Simulation summary

orthorhombic MnMoSeO₆ (P2₁2₁2)
functional: r2SCAN+U+rVV10
sliding energy barrier: 21.82 meV/Å^2
sliding barrier ΔE_slide (larger value if there are two inequivalent gaps): 21.82 meV/Å^2